YNbCo4Sn2 [I41/amd] by r²SCAN -> V/N 15.5 A^3/atom